hybrid DFT (HSE06) gives a Si atom occupying a Ga lattice site adjacent to the F interstitial in IGZO (InGaZnO4) (space group P2/m, monoclinic) (long-range-ordered alloy) (remark: Si_Ga–F_i(0) can rearrange into a lower defect; Si_Ga–F_i can rearrange into a lower defect) a transition level above valence band (+1/0) of 0.56 eV and a transition level below conduction band (+1/0) of 2.43 eV.